Computed values

compound; symmetry; case; theory; remark; result; measured
Cu2ZnSnTeSe3; Cm; holes; r2SCAN + spin-orbit coupling; The undoped crystal's own electrons and holes change the coefficient by 10 μV/K or more up to 10¹⁹ per cm³ at 300 K, up to 10²⁰ at 600 K and up to 10²⁰ at 900 K, and the second set's often at heavier doping and lower temperature too. Those values, of which some even have their sign reversed, hang on the overlap, and on giving electrons and holes the same relaxation time. r2SCAN can close a real gap. HSE06 gives these bands a gap of 0.48 eV; "maximum power factor per unit relaxation time (PF/τ) at room temperature 10 ×10¹⁰ W/(m K² s); maximum power factor per unit relaxation time (PF/τ) at 600 K 35 ×10¹⁰ W/(m K² s); maximum power factor per unit relaxation time (PF/τ) at 900 K 60 ×10¹⁰ W/(m K² s)"; -
β-trisilicon tetranitride; -; Oᵢ-C_Si complex; HSE06; "C_Si–O_i(-4) can rearrange into a lower defect; some electrons of C_Si–O_i(-4) may be the host's own; C_Si–O_i(-4) may not be converged; C_Si–O_i can rearrange into a lower defect"; total magnetization for charge state q = -4 0 μ_B; -
cubic Na₆O(PO₄)Br; F4̄3m; -; r2SCAN; -; ΔHf -2.0 eV per atom; -
orthorhombic TiNbAuZn; Pmmm; -; r2SCAN; -; electronic density of states N(EF) with SO coupling 0.69 per eV per atom; -
Hf2VB6; P6/mmm; -; r2SCAN; -; "bare plasma frequency ωpl 3.58 eV; vF,rms 4.69 ×10⁵ m/s; electrical resistivity times electron MFP 19.6 ×10⁻¹⁶ Ω m²; minimum plasma energy ħω_p 3.38 eV; maximum plasma energy ħω_p 3.96 eV; ρλ along the most favorable axis 15.4 ×10⁻¹⁶ Ω m²"; -
hexagonal MgMn₃Ru₃As₄; P6̄m2; -; r2SCAN; -; "electric field gradient (EFG) Vzz at magnesium nuclei 0.39 ×10²¹ V/m²; ηQ(Mg) 0.00; magnitude of the Mg quadrupole coupling constant 1.88 MHz; frequency of the uppermost Mg NQR line 0.563 MHz; electric field gradient (EFG) Vzz at manganese nuclei -3.58 ×10²¹ V/m²; ηQ(Mn) 0.16"; -
amorphous HfO2; -; H on O's site, mean over sites; HSE06; "this method failed its lab check; a learned potential made the glass; only 3 of 6 sites gave a value"; effective Hubbard U in charge state 0 -0.10 eV; -
orthorhombic SrRh₂Ge; Cmcm; -; r2SCAN; -; "bare plasma frequency ωpl 1.70 eV; vF,rms 3.42 ×10⁵ m/s; electrical resistivity times electron MFP 64.3 ×10⁻¹⁶ Ω m²; minimum plasma energy ħω_p 1.40 eV; maximum plasma energy ħω_p 1.85 eV; ρλ along the most favorable axis 54.9 ×10⁻¹⁶ Ω m²"; -
HgIn4Sb4Se; R3m; -; r2SCAN; -; "mass per unit volume 5.942 g/cm3; mean nearest-neighbour distance 2.769 angstrom; lattice parameter a 4.610 angstrom; cell length c 55.85 angstrom; ⟨dNN⟩ (Se site, 4-fold coordination) 2.773 angstrom"; -
Bi2MnPd3O8; P-1; -; HSE06; -; calculated energy gap for one spin direction 1.96 eV; -
tetragonal Ca₂MgRh₅Si₂; P4/mbm; -; r2SCAN; -; "absorption cross section per unit volume of a small sphere in water from 400 to 700 nm 23 μm²/μm³; absorption cross section per unit volume of a small sphere in water from 700 to 1350 nm 6.2 μm²/μm³"; -
NiTi6N3; P21/m; -; r2SCAN; -; "minimum Ti–N interatomic distance 2.04 angstrom; minimum Ni–Ti interatomic distance 2.34 angstrom"; -
orthorhombic RbAuH₂I₄; I222; -; HISS; -; frequency of the lowest Γ-point optical mode (negative values denote imaginary frequencies) -424.8 cm⁻¹; -
hexagonal SrPt₂Au₃; P6/mmm; -; r2SCAN; -; volume per atom 20 A^3/atom; -
tetragonal CaB₂C₂; I4/mcm; -; HSE06; -; "high-frequency dielectric constant ε∞ 10.7; refractive index 3.27; Δn 0.812; below-gap reflectance 0.282; electronic polarizability 9.62 Å³ per formula unit"; -
γ-calcium metaphosphate; -; -; r2SCAN; -; "E above hull 0.0 meV per atom; cohesive energy Ec 5.60 eV per atom; mass per unit volume 2.79 g/cm3"; CaP2O6 (monoclinic, P21/c): density = 2.872 g/cm³ (crystalline polyphosphate fibre)
tetragonal EuRh₂Ge₂; I4/mmm; -; r2SCAN; -; "minimum Rh–Ge interatomic distance 2.45 angstrom; minimum Eu–Ge interatomic distance 3.24 angstrom"; -
orthorhombic LaCuSnSe₃; Pnma; -; r2SCAN; -; "avg. Bader charge (La) 1.82 e; avg. Bader charge (Cu) 0.39 e; avg. Bader charge (Sn) 0.97 e; avg. Bader charge (Se) -1.06 e"; -
monoclinic copper germanium telluride; Cc; -; r2SCAN+rVV10; -; "G-modulus 26.1 GPa; Young modulus 68.0 GPa; negative ratio of transverse to axial strain 0.31; mass per unit volume 6.11 g/cm3; bulk modulus of elasticity 58.1 GPa; universal anisotropy index (5G_V/GR + KV/KR − 6) 0.74"; Cu2GeTe3 (phase not stated): density = 5.92 g/cm³
LiAl2Te3I; Pma2; -; r2SCAN+rVV10; -; "mass per unit volume 4.27 g/cm3; signed distance to the hull of all other phases (positive above) 24 meV per atom; cohesive energy Ec 3.32 eV per atom"; -
monoclinic K₂Cu₂US₄; C2/m; -; HSE06; -; calculated min. direct gap 2.13 eV; -
MgB2N2; R-3m; -; r2SCAN; -; "mass per unit volume 3.40 g/cm3; signed distance to the hull of all other phases (positive above) 409 meV per atom; cohesive energy Ec 5.43 eV per atom"; -
tetragonal Ta₅Ga₂Ge; I4/mcm; -; r2SCAN; -; "number of electrons in occupied 4s states per Ge atom 1.3; centroid of the occupied Ge 4s PDOS (EF = 0) -9.64 eV; number of electrons in occupied 4p states per Ge atom 3.0; centroid of the occupied Ge 4p PDOS (EF = 0) -3.70 eV"; -
orthorhombic MgCuAl; Imma; -; r2SCAN; -; "λep 0.172; mean free path le of conduction electrons at room temperature 28.28 nm"; -